Computed values

Within DFT (PBEsol), rhombohedral YbFe2O4 [R-3m, no. 166] is found to have a net moment per formula unit of 0.41 μB. AlPaS4 [I41/amd] was studied in r2SCAN meta-GGA, where its total magnetic moment equals 0.00 μB/formula unit. Within r2SCAN meta-GGA, hexagonal pentatitanium trisilicide is found to have a net magnetisation per formula unit of 0.00 μ_B. Within r²SCAN+rVV10, monoclinic K2PuZrTe4 [P2/m, no. 10] is found to have a magnetic moment per formula unit of 0.00 μB.